Compound	Symmetry	System	Method	Remark	Result
TeO2	No. 43	oxygen-site carbon, in the growth that favours it most	r2SCAN with HSE06 band edges	-	ΔEf(q = +4) with the Fermi energy at the VBM -3.18 eV; ΔEf(q = +3) with the Fermi energy at the VBM -1.57 eV; ΔEf(q = +1) with the Fermi energy at the VBM 2.88 eV; ΔEf(q = 0) with the Fermi energy at the VBM 4.93 eV; ΔEf(q = -1) with the Fermi energy at the VBM 7.92 eV; ΔEf(q = -2) with the Fermi energy at the VBM 10.33 eV
CaSc2O4	Fd-3m	Co on Sc's site, in the growth that favours it most	r2SCAN with HSE06 band edges	further charges may be stable	ΔEf(q = +2) with the Fermi energy at the VBM -1.28 eV; ΔEf(q = +1) with the Fermi energy at the VBM -0.51 eV; ΔEf(q = 0) with the Fermi energy at the VBM 1.28 eV; ΔEf(q = -1) with the Fermi energy at the VBM 4.15 eV; ΔEf(q = -2) with the Fermi energy at the VBM 8.94 eV
KCdSb	P4/nmm	Sb on Cd's site, in the growth that favours it most	r2SCAN+rVV10 with HSE06 band edges	further charges may be stable	ΔEf(q = +1) with the Fermi energy at the VBM 0.91 eV; ΔEf(q = 0) with the Fermi energy at the VBM 1.27 eV
Ca3VN3	No. 63	vanadium vacancy, in the growth that favours it most	r2SCAN with HSE06 band edges	-	ΔEf(q = +3) with the Fermi energy at the VBM 3.83 eV; ΔEf(q = +2) with the Fermi energy at the VBM 4.25 eV; ΔEf(q = 0) with the Fermi energy at the VBM 5.84 eV; ΔEf(q = -1) with the Fermi energy at the VBM 7.27 eV
rhombohedral SbI3	-	interstitial iodine, in equilibrium with the phases into which the crystal would decompose	r2SCAN+rVV10 with HSE06 band edges	further charges may be stable	ΔEf(q = +4) with the Fermi energy at the VBM 0.98 eV; ΔEf(q = +3) with the Fermi energy at the VBM 0.86 eV; ΔEf(q = +2) with the Fermi energy at the VBM 0.97 eV; ΔEf(q = +1) with the Fermi energy at the VBM 0.87 eV; ΔEf(q = -1) with the Fermi energy at the VBM 3.06 eV
alpha-V2O5	No. 59	oxygen-site sulfur, site 4e at 0.25 0.1 0.49, in the growth that favours it most	r2SCAN+rVV10 with HSE06 band edges	further charges may be stable	ΔEf(q = +4) with the Fermi energy at the VBM -4.69 eV; ΔEf(q = +3) with the Fermi energy at the VBM -2.35 eV; ΔEf(q = +1) with the Fermi energy at the VBM 2.59 eV; ΔEf(q = 0) with the Fermi energy at the VBM 4.31 eV
ordered Ge0.25Si0.75O2	No. 154	interstitial oxygen, in the growth that favours it most	r2SCAN with HSE06 band edges	-	ΔEf(q = +2) with the Fermi energy at the VBM 2.38 eV; ΔEf(q = +1) with the Fermi energy at the VBM 1.83 eV; ΔEf(q = 0) with the Fermi energy at the VBM 3.22 eV; ΔEf(q = -1) with the Fermi energy at the VBM 6.87 eV; ΔEf(q = -2) with the Fermi energy at the VBM 11.50 eV
TlCd(NO2)3	R3	Tb on Cd's site, in equilibrium with the phases into which the crystal would decompose	r2SCAN with HSE06 band edges	further charges may be stable	ΔEf(q = +1) with the Fermi energy at the VBM -0.45 eV; ΔEf(q = 0) with the Fermi energy at the VBM 2.01 eV